Simulation summary

According to r²SCAN+rVV10, Po1 Rb2 Se4 [C2/m, monoclinic] has a heat capacity at constant volume (50 K) of 98.0 J/(mol K), a heat capacity at constant volume (100 K) of 143.5 J/(mol K), a heat capacity at constant volume (200 K) of 165.2 J/(mol K), a heat capacity at constant volume (298 K) of 170.1 J/(mol K), a heat capacity at constant volume (600 K) of 173.6 J/(mol K) and a heat capacity at constant volume (1000 K) of 174.3 J/(mol K).
At the r²SCAN level, Mn1 Rh2 Se4 [Fd-3m, cubic] shows a phonon contribution to the entropy (T = 50 K) of 18.2 J/(mol K), a phonon contribution to the entropy (T = 100 K) of 67.2 J/(mol K), a phonon contribution to the entropy (T = 200 K) of 157.5 J/(mol K), a phonon contribution to the entropy (T = 298 K) of 220.5 J/(mol K), a phonon contribution to the entropy (T = 600 K) of 338.8 J/(mol K) and a phonon contribution to the entropy (T = 1000 K) of 427.0 J/(mol K).
At the r²SCAN level, Li2 O3 Ta1 [Immm, orthorhombic] shows a phonon contribution to the entropy (T = 50 K) of 6.0 J/(mol K), a phonon contribution to the entropy (T = 100 K) of 21.0 J/(mol K), a phonon contribution to the entropy (T = 200 K) of 63.0 J/(mol K), a phonon contribution to the entropy (T = 298 K) of 103.2 J/(mol K), a phonon contribution to the entropy (T = 600 K) of 192.6 J/(mol K) and a phonon contribution to the entropy (T = 1000 K) of 265.8 J/(mol K).
At the r²SCAN+rVV10 level, Bi1 Rb2 Tl1 [P2$_{1}$/m, monoclinic] shows a phonon contribution to the entropy (T = 50 K) of 68.8 J/(mol K), a phonon contribution to the entropy (T = 100 K) of 128.8 J/(mol K), a phonon contribution to the entropy (T = 200 K) of 195.2 J/(mol K), a phonon contribution to the entropy (T = 298 K) of 234.8 J/(mol K), a phonon contribution to the entropy (T = 600 K) of 304.4 J/(mol K) and a phonon contribution to the entropy (T = 1000 K) of 355.2 J/(mol K).